DFT results

Calculations on N2 Nb1 Ta1 in P-6m2 (partner: Zn(0001), face: (0 0 1)) with a learned potential, on a structure that it relaxed and DFT didn't yield a Wad on Zn(0001) (MLIP energies and geometry, not DFT-relaxed) of 3.56 J/m2.